{"formula": "LaYRu2Sn2", "sg": "Cm", "xc": "r2SCAN meta-GGA", "avg. Im ε_inter for λ from 800 to 2500 nm": 31}
{"formula": "AuZn3", "sg": "P6_3/mmc, #194", "xc": "r2SCAN meta-GGA", "avg. Im ε_inter for λ from 800 to 2500 nm": 22}
{"formula": "Sr2HfPd3Sb4", "sg": "P-4m2, #115", "xc": "r2SCAN meta-GGA", "avg. Im ε_inter for λ from 800 to 2500 nm": 11}
{"formula": "TeSeF", "sg": "P-1, #2", "xc": "r2SCAN+rVV10", "avg. Im ε_inter for λ from 800 to 2500 nm": 12}
{"formula": "LaYMg2", "sg": "P4/mmm, #123", "xc": "r2SCAN meta-GGA", "avg. Im ε_inter for λ from 800 to 2500 nm": 32}
{"formula": "TlCuScSe3", "sg": "P21/m", "xc": "r2SCAN+rVV10", "avg. Im ε_inter for λ from 800 to 2500 nm": 7.2}
{"formula": "Sr2YZn4Si4", "sg": "Immm, #71", "xc": "r2SCAN meta-GGA", "avg. Im ε_inter for λ from 800 to 2500 nm": 14}
{"formula": "YMgZr2N", "sg": "P4/mmm, #123", "xc": "r2SCAN meta-GGA", "avg. Im ε_inter for λ from 800 to 2500 nm": 20}
{"formula": "LaRe4GeSi", "sg": "Amm2, #38", "xc": "r2SCAN meta-GGA", "avg. Im ε_inter for λ from 800 to 2500 nm": 19}
{"formula": "Ti3NbSe8", "sg": "R-3m, #166", "xc": "r2SCAN+rVV10", "avg. Im ε_inter for λ from 800 to 2500 nm": 13}
{"formula": "Ta4W3", "sg": "Cm, #8", "xc": "r2SCAN meta-GGA", "avg. Im ε_inter for λ from 800 to 2500 nm": 38}
{"formula": "LaMg6Ga2", "sg": "P4/mmm, #123", "xc": "r2SCAN meta-GGA", "avg. Im ε_inter for λ from 800 to 2500 nm": 46}
{"formula": "Sc6CoP2", "sg": "P-62m, #189", "xc": "r2SCAN meta-GGA", "avg. Im ε_inter for λ from 800 to 2500 nm": 28}
{"formula": "ThGeSe", "sg": "I4/mmm, #139", "xc": "r2SCAN meta-GGA", "avg. Im ε_inter for λ from 800 to 2500 nm": 5.0}
{"formula": "Ti2Mn3Fe", "sg": "R-3m, #166", "xc": "r2SCAN meta-GGA", "avg. Im ε_inter for λ from 800 to 2500 nm": 51}
{"formula": "Y4BiTeSe2", "sg": "P2/m, #10", "xc": "r2SCAN+rVV10", "avg. Im ε_inter for λ from 800 to 2500 nm": 18}